Computed values

| Compound | Symmetry | Method | Remark | Result |
|---|---|---|---|---|
| Ti$_8$C$_5$ (0001)/SrTa$_4$O$_{11}$ (11-20) | - | r2SCAN+rVV10 | this method failed a lab check: work of separation | work of separation 2.74 J m⁻² |
| TlPbVBr$_6$ | P312 | r2SCAN+U+rVV10 | - | formation energy from the elements -1.0 eV atom⁻¹ |